SrFeSbO5 (C2/c) / r2SCAN+U (remark: without LO-TO splitting) / highest optical phonon frequency at Γ: 813 1/cm
C14H12CdN8S2 (P-1), p-type transport / HSE06 + spin-orbit coupling / Seebeck coefficient α for a doping density of 1e+18/cm³ at 900 K: 706 μV/K / Seebeck coefficient α for a doping density of 1e+19/cm³ at 900 K: 507 μV/K / Seebeck coefficient α for a doping density of 1e+20/cm³ at 900 K: 309 μV/K / Seebeck coefficient α for a doping density of 1e+21/cm³ at 900 K: 115 μV/K
RbYPuCl6 (P-31c) / r2SCAN+rVV10 / NN Y–Cl separation: 2.65 Å / NN Pu–Cl separation: 2.84 Å / NN Rb–Cl separation: 3.23 Å
BaBi2As2 (R-3m) / DFT-HSE06 / calculated bandgap: 0.00 eV